Calculated properties

DFT (r2SCAN) predicts that WPt12Al3 (space group P4/mmm, No. 123) has a bulk modulus K of 251 GPa.